Calculated properties

At the r2SCAN+rVV10 level, Fm-3m CaS(100) on R-3m Ba3As2O8(01-12) shows a work of separation of 0.683 J/m², a shortest distance across of 2.36 Å and an interface dipole of 1.20 eV.

At the r2SCAN+rVV10 level, Fm-3m ScS(100) on P4/mmm MnIr(110) shows a work of separation of 2.77 J/m², a shortest distance across of 2.45 Å and a contact potential of -2.09 eV.

At the r2SCAN+rVV10 level, cubic CdS(110) on a ScAlN2(010) [wurtzite (10-10)] substrate shows a work of separation of 1.46 J/m², a shortest distance across of 2.16 Å and an interface dipole of 1.87 eV.

According to r2SCAN+rVV10, ScNi2(110) on a SrTiO3(110) substrate (remark: this method failed a lab check: work of separation) has a work of separation of 1.85 J/m².

At the r2SCAN+rVV10 level, GaPO4(01−12) (berlinite type) covered by Rh(111) (remark: this method failed a lab check: a work of adhesion's change between two substrates) shows a work of separation of 1.13 J/m², a work of adhesion (at most twice the metal's surface energy) of 1.13 J/m² and a contact angle of 125 degrees.